Computed values

PtNi₃ (space group P6₃/mmc) was studied in BEEF-vdW, where its unit cell volume equals 99.15 Å³, its number of atoms in the cell equals 8 and its volume per atom equals 12.39 Å³. Within PBE0, YInSc₃N₅ (space group Imm2) is found to have a unit cell volume (Z = 2) of 244.0 Å³. PbTi₂ (space group Cmcm) was studied in PBEsol, where its unit cell volume (12 atoms) equals 222.6 Å³. Within r2SCAN, Ta8Zr3Nb (space group C2/m) is found to have a unit cell volume (24 atoms) of 462.1 Å³.